| compound | space group | case | functional | remark | result |
|---|---|---|---|---|---|
| cubic AgCuRhZn | F-43m, cubic | - | r2SCAN meta-GGA | - | CIE 1976 lightness 77; color coordinate a* 5; b* value 1; chroma (C*_ab) 5 |
| orthorhombic Al3Pd5 | Cmmm, orthorhombic | - | mBEEF | doubtful: it includes the strain energy of another functional's geometry | enthalpy of formation -0.98 eV per atom |
| rhombohedral Cu2SeY2 | R-3m, rhombohedral | - | r2SCAN meta-GGA | - | position of the reflectivity dip 520 nm; reflectance at the dip minimum 17 % |
| monoclinic B2S4Sr | P2_1/c, monoclinic | Vac_S, site 4e at 0.37 0.6 0.83 | HSE06 hybrid DFT | further charges may be stable | E(2+/0) - E_VBM 1.66 eV; E_CBM - E(2+/0) 2.17 eV; E(0/-) - E_VBM 2.46 eV; E_CBM - E(0/-) 1.37 eV; E(-/2-) - E_VBM 3.53 eV; E_CBM - E(-/2-) 0.29 eV |